Simulation summary

r²SCAN+rVV10 run on lanthanum rhodium silicide (LaRhSi) in P4/nmm, no. 129 finished: magnetic moment = 0.14 μB per formula unit
r²SCAN run on vanadium tungsten arsenide (VWAs4) in Cm, no. 8 finished: total magnetic moment per formula unit = 0.71 μB
r²SCAN+rVV10 run on zirconium iodide (ZrI) in R-3m, no. 166 finished: magnetic moment = 0.00 μB per formula unit
r²SCAN run on platinum hafnium oxide (PtHfO4) in Cmmm, no. 65 finished: total spin moment per formula unit = 0.00 μB
GGA-PBEsol run on Ir-Co-Al compound Ir5CoAl4 in P4/mmm, no. 123 (remark: other calculations of this phase find no net moment) finished: total magnetic moment = 2.83 μB/formula unit
r²SCAN run on Ti2Sc4C4NBr in P-3m1, no. 164 finished: net moment per formula unit = 0.00 μB
r²SCAN run on PtCdSb in F-43m finished: total magnetic moment per formula unit = 0.00 μB
GGA-PBE run on zinc platinum fluoride (ZnPtF6) in R-3, no. 148 finished: net magnetic moment = 0.00 μB/formula unit
r²SCAN run on Li-Sm-Rh compound LiSm2Rh2 in Immm, no. 71 (remark: 4f moments left out) finished: net moment = 0.00 μB/formula unit
r²SCAN+rVV10 run on SnCl2 in P21/c finished: net magnetic moment = 0.00 μB/formula unit
HSEsol run on La-Au-Al-Bi compound La11Au12AlBi16 in P1, no. 1 finished: total magnetic moment = 0.00 μB/formula unit
r²SCAN+rVV10 run on Cs2Si2O3S2 in Cmc21, no. 36 finished: magnetic moment per formula unit = 0.00 μB
r²SCAN+rVV10 run on CuPTe2 in C2/c, no. 15 finished: magnetic moment = 0.00 μB/formula unit
r²SCAN run on indium gallium fluoride (InGaF6) in Fm-3m, no. 225 finished: magnetic moment = 0.00 μB per formula unit
optB88-vdW run on NiCu in P-6m2 (remark: doubtful) finished: total magnetic moment = 0.12 μB per formula unit
r²SCAN run on copper manganese rhodium oxide (CuMnRhO6) in P-31c, no. 163 finished: total spin moment per formula unit = 0.00 μB